Simulation summary

Task: estimate the r²SCAN with HSE06 band edges result for Co on Sc's site in Cu2ScGaO4 (P-3m1) (in the growth that favours it most).
Answer: E_f(q = 0, E_F = E_VBM) -0.02 eV and E_f(q = -1, E_F = E_VBM) 1.63 eV

Q: What does r2SCAN meta-GGA give for PdZn3 (I4/mmm)?
A: The volume-normalized absorption cross section of a small nanosphere in water (400–700 nm) is 18 μm²/μm³ and the volume-normalized absorption cross section of a small nanosphere in water (700–1350 nm) is 3.8 μm²/μm³.

Task: estimate the r2SCAN meta-GGA result for HfNb2Ge (Cmcm).
Answer: reflectivity at 450 nm 50 %, reflectivity at 550 nm 56 %, reflectivity at 633 nm 59 % and reflectivity at 650 nm 59 %

Q: What does r2SCAN meta-GGA give for AgIn6Sn (P-1)?
A: The elastic constant C11 is 56.6 GPa, the elastic constant C12 is 33.8 GPa, the elastic constant C13 is 34.3 GPa, the elastic constant C22 is 58.8 GPa, the elastic constant C23 is 34.5 GPa and the elastic constant C33 is 52.3 GPa.

Task: estimate the r2SCAN meta-GGA result for VOs (Pm-3m).
Answer: volume per atom 13.6 Å^3/atom

Task: estimate the r2SCAN meta-GGA result for a complex of the indium vacancy and a gallium substitutional on indium in cubic In2O3.
Answer: acceptor ionization energy (-1/0) 1.41 eV and transition level (-3/-1) above E_v 1.45 eV

Task: estimate the r²SCAN+rVV10 result for RbInBr2 (Pmmn).
Answer: electron density-of-states effective mass 1.4 m₀, conduction band effective density of states N_c at 300 K 4.1e+19 cm⁻³, energy of the next conduction band above the lowest one 0.00 eV, m_h* 0.91 m₀, hole density-of-states effective mass 4.1 m₀ and effective density of states at the valence band edge at 300 K 2.1e+20 cm⁻³

Q: What does r2SCAN meta-GGA give for alpha-P3N5 (C2/c)?
A: The distance to the convex hull is 0.0 meV atom⁻¹, the energy of cohesion is 4.68 eV/atom and the mass density is 2.74 g/cm3.
Measurements on P3N5 (phase not stated) find a density of 2.77 g/cm³ (crystal or theoretical maximum density).